compound	functional	Ir spin magnetic moment ms [μB]
cubic perovskite barium iridium trioxide	PBE0	0.47
B2 IrLu	vdW-DF3-opt2	0.00